Calculated properties

## a-Zr21.2Ti7.2Ta4.2O67.4
r2SCAN+rVV10 results
remark: a learned potential made the glass
vibrational contribution to the entropy at 300 K: 2.21 k_B per atom
zero-point energy: 70.4 meV/atom

## amorphous indium-tin-selenium (11 at.% In, 7 at.% Sn and 82 at.% Se)
r2SCAN+rVV10 results
remark: a learned potential made the glass
vibrational contribution to the entropy at 300 K: 5.28 k_B per atom
zero-point energy: 23.7 meV/atom

## amorphous Ge25In20As6Se49
r2SCAN+rVV10 results
remark: a learned potential made the glass
vibrational contribution to the entropy at 300 K: 4.98 k_B per atom
zero-point energy: 24.7 meV/atom

## a-Zr16.9Ti14.2La2.7O66.2
r2SCAN+rVV10 results
remark: a learned potential made the glass
vibrational contribution to the entropy at 300 K: 2.23 k_B per atom
zero-point energy: 70.1 meV/atom

## amorphous Si72Ca17Y11 oxynitride with 20% N
r2SCAN+rVV10 results
remark: a learned potential made the glass
vibrational contribution to the entropy at 300 K: 1.79 k_B per atom
zero-point energy: 95.2 meV/atom

## a-In20.9Al11.9Ga4.3Si2.4O60.5
r2SCAN+rVV10 results
remark: a learned potential made the glass
vibrational contribution to the entropy at 300 K: 2.29 k_B per atom
zero-point energy: 73.3 meV/atom

## a-Al30.1Mg12.3O57.5
r2SCAN+rVV10 results
remark: a learned potential made the glass
vibrational contribution to the entropy at 300 K: 1.66 k_B per atom
zero-point energy: 86.9 meV/atom

## amorphous germanium-arsenic-selenium (14 at.% Ge, 16 at.% As and 70 at.% Se)
r2SCAN+rVV10 results
remark: a learned potential made the glass
vibrational contribution to the entropy at 300 K: 4.99 k_B per atom
zero-point energy: 27.0 meV/atom

## a-B7N3 (3.190 g/cm3)
r2SCAN+rVV10 results
remark: a learned potential made the glass; the glass is under strong stress
vibrational contribution to the entropy at 300 K: 0.606 k_B per atom
zero-point energy: 147 meV/atom

## a-Nb15.1Ta13.4O71.4
r2SCAN+rVV10 results
remark: a learned potential made the glass; the cells have voids
vibrational contribution to the entropy at 300 K: 2.42 k_B per atom
zero-point energy: 71.7 meV/atom

## a-Si22.9Zr6.2Al5.1O65.8
r2SCAN+rVV10 results
remark: a learned potential made the glass
vibrational contribution to the entropy at 300 K: 1.82 k_B per atom
zero-point energy: 96.2 meV/atom

## a-Si24.4La14.4O42.8N18.4
r2SCAN+rVV10 results
remark: a learned potential made the glass
vibrational contribution to the entropy at 300 K: 2.09 k_B per atom
zero-point energy: 87.7 meV/atom